Computed values

With r²SCAN with HSE06 band edges, we obtain for the selenium self-interstitial (Se(i)) in CuInZrSe3 (space group Cmcm, orthorhombic) (remark: further charges may be stable) an E_ZPL (hole capture, initial charge -2) of 0.60 eV, an E_rel (h⁺ capture at q = -2) of 0.42 eV, a mean phonon energy ħω for hole capture at q = -2 of 12 meV and a classical barrier height Eb for nonradiative h⁺ capture at q = -2 of 0.02 eV. With r²SCAN with HSE06 band edges, we obtain for substitutional fluorine on the oxygen site (F(O)) in SrAs2O6 (space group P-31m, trigonal) (remark: further charges may be stable) an E_ZPL (hole capture, initial charge -1) of 4.39 eV, an E_rel (h⁺ capture at q = -1) of 1.52 eV, a mean phonon energy ħω for hole capture at q = -1 of 58 meV, a lower bound on the Huang–Rhys factor S for hole capture in charge state -1 of 26.2, a classical barrier height Eb for nonradiative h⁺ capture at q = -1 of 1.36 eV and a luminescence band maximum for radiative capture of a hole by the defect with charge -1 of 2.87 eV. With DFT-HSE06, we obtain for copper at an interstitial site (Cu(i)) in rhombohedral BaTiO3 (space group R3m, rhombohedral) (remark: further charges may be stable) an E_ZPL (hole capture, initial charge +1) of 2.67 eV, an E_rel (h⁺ capture at q = +1) of 1.41 eV, a luminescence band maximum for radiative capture of a hole by the defect with charge +1 of 1.26 eV and an emission linewidth at 300 K for hole capture by the +1 charge state of 0.75 eV. With r²SCAN with HSE06 band edges, we obtain for a vacancy on the barium sublattice (V(Ba)) in Ba3Ca2Si2N6 (space group C2/c, monoclinic) (on the 8f position with (x, y, z) = (0.06, 0.24, 0.99)) (remark: further charges may be stable) a 0–0 transition energy for electron capture starting from charge state -1 of 1.87 eV, a relaxation energy for electron capture in charge state -1 of 0.61 eV, a mean phonon energy ħω for electron capture at q = -1 of 59 meV, a S (Huang–Rhys, lower bound) for e⁻ capture at q = -1 of 10.3, a classical ΔEb for nonradiative electron capture at charge -1 of 0.66 eV and an emission maximum assuming radiative electron capture by a center of charge -1 of 1.26 eV. Calculations on a vacancy on the sulfur sublattice (V(S)) in Rb2Ag4S3 (space group C2/m, monoclinic) (Wyckoff 4i, at 0.03 0 0.77 in direct coordinates) with r²SCAN with HSE06 band edges (remark: further charges may be stable) yield a 0–0 transition energy for electron capture starting from charge state +2 of 0.52 eV, a relaxation energy for electron capture in charge state +2 of 0.72 eV, a mean phonon energy ħω for electron capture at q = +2 of 12 meV, a S (Huang–Rhys, lower bound) for e⁻ capture at q = +2 of 58.3 and a classical ΔEb for nonradiative electron capture at charge +2 of 0.01 eV. With r²SCAN with HSE06 band edges, we obtain for a sulfur-on-aluminum antisite defect (S(Al)) in ordered AgAlTe0.5S1.5 (space group C2, monoclinic) a 0–0 transition energy for electron capture starting from charge state 0 of 1.55 eV, a relaxation energy for electron capture in charge state 0 of 0.42 eV, a mean phonon energy ħω for electron capture at q = 0 of 28 meV, a S (Huang–Rhys, lower bound) for e⁻ capture at q = 0 of 15.1 and an emission maximum assuming radiative electron capture by a center of charge 0 of 1.13 eV. Calculations on a vacancy on the oxygen sublattice (V(O)) in Ba3MgNb2O9 (space group P-3m1, trigonal) (Wyckoff 6i, at 0.17 0.83 0.67 in direct coordinates) with r²SCAN with HSE06 band edges (remark: further charges may be stable) yield an E_ZPL (hole capture, initial charge +1) of 3.51 eV. Calculations on substitutional nitrogen on the oxygen site (N(O)) in Na4MgTeO6 (space group C2, monoclinic) (4c site (0.2, 0.65, 0.71)) with r²SCAN with HSE06 band edges yield an E_ZPL (hole capture, initial charge -1) of 3.02 eV, an E_rel (h⁺ capture at q = -1) of 1.13 eV, a mean phonon energy ħω for hole capture at q = -1 of 61 meV, a lower bound on the Huang–Rhys factor S for hole capture in charge state -1 of 18.5, a classical barrier height Eb for nonradiative h⁺ capture at q = -1 of 0.79 eV and a luminescence band maximum for radiative capture of a hole by the defect with charge -1 of 1.89 eV. Calculations on hydrogen at an interstitial site (H(i)) in antifluorite K2Te with r²SCAN+rVV10 with HSE06 band edges yield an E_ZPL (hole capture, initial charge -1) of 1.54 eV, an E_rel (h⁺ capture at q = -1) of 0.87 eV, a luminescence band maximum for radiative capture of a hole by the defect with charge -1 of 0.67 eV and an emission linewidth at 300 K for hole capture by the -1 charge state of 0.50 eV. Calculations on substitutional antimony on the tungsten site (Sb(W)) in WO3 (space group P21/c, monoclinic) with r²SCAN with HSE06 band edges yield a 0–0 transition energy for electron capture starting from charge state 0 of 2.12 eV. Calculations on a vacancy on the zinc sublattice (V(Zn)) in ordered Mg0.2Zn0.8Se (space group P3m1, trigonal) (1b position, fractional coordinates 1/3, 2/3, 0.7) with r²SCAN with HSE06 band edges yield a 0–0 transition energy for electron capture starting from charge state -1 of 1.34 eV, a relaxation energy for electron capture in charge state -1 of 0.37 eV, a mean phonon energy ħω for electron capture at q = -1 of 22 meV, a S (Huang–Rhys, lower bound) for e⁻ capture at q = -1 of 16.4, a classical ΔEb for nonradiative electron capture at charge -1 of 0.64 eV and an emission maximum assuming radiative electron capture by a center of charge -1 of 0.97 eV. With r²SCAN with HSE06 band edges, we obtain for Ba on Cs's site in CsK2Ho(PO4)2 (space group P-3m1) an E_ZPL (hole capture, initial charge 0) of 5.26 eV, an E_rel (h⁺ capture at q = 0) of 1.60 eV, a mean phonon energy ħω for hole capture at q = 0 of 46 meV, a classical barrier height Eb for nonradiative h⁺ capture at q = 0 of 2.09 eV, a luminescence band maximum for radiative capture of a hole by the defect with charge 0 of 3.66 eV and an emission linewidth at 300 K for hole capture by the 0 charge state of 0.76 eV. With r²SCAN+rVV10 with HSE06 band edges, we obtain for a vacancy on the selenium sublattice (V(Se)) in ordered AgGaTe1.5Se0.5 (space group C2, monoclinic) a 0–0 transition energy for electron capture starting from charge state 0 of 0.79 eV and a relaxation energy for electron capture in charge state 0 of 0.95 eV. Calculations on hydrogen at an interstitial site (H(i)) in Ba4PtTi2O10 (space group Cmce, orthorhombic) with r²SCAN with HSE06 band edges yield an E_ZPL (hole capture, initial charge 0) of 2.60 eV, an E_rel (h⁺ capture at q = 0) of 1.37 eV, a mean phonon energy ħω for hole capture at q = 0 of 53 meV, a lower bound on the Huang–Rhys factor S for hole capture in charge state 0 of 25.7, a classical barrier height Eb for nonradiative h⁺ capture at q = 0 of 0.28 eV and a luminescence band maximum for radiative capture of a hole by the defect with charge 0 of 1.23 eV. Calculations on substitutional oxygen on the phosphorus site (O(P)) in AlSiP (space group P3m1, trigonal) (1b position, fractional coordinates 1/3, 2/3, 0.09) with r²SCAN with HSE06 band edges yield an E_ZPL (hole capture, initial charge 0) of 1.19 eV, an E_rel (h⁺ capture at q = 0) of 0.24 eV, a mean phonon energy ħω for hole capture at q = 0 of 36 meV, a classical barrier height Eb for nonradiative h⁺ capture at q = 0 of 0.91 eV, a luminescence band maximum for radiative capture of a hole by the defect with charge 0 of 0.94 eV and an emission linewidth at 300 K for hole capture by the 0 charge state of 0.28 eV. Calculations on substitutional chlorine on the oxygen site (Cl(O)) in α-quartz-type GaAsO4 (space group P3121, trigonal) (6c site (0.1, 0.7, 0.79)) with r²SCAN with HSE06 band edges yield an E_ZPL (hole capture, initial charge -1) of 3.91 eV, an E_rel (h⁺ capture at q = -1) of 1.23 eV, a mean phonon energy ħω for hole capture at q = -1 of 53 meV, a lower bound on the Huang–Rhys factor S for hole capture in charge state -1 of 23.1, a classical barrier height Eb for nonradiative h⁺ capture at q = -1 of 1.47 eV and a luminescence band maximum for radiative capture of a hole by the defect with charge -1 of 2.68 eV.